Simulation summary

Calculations on HfZr2TiPt4 [P1, no. 1] with PBEsol with the coupling to phonons yield a Sommerfeld coefficient γ of 12.90 mJ/(mol K²).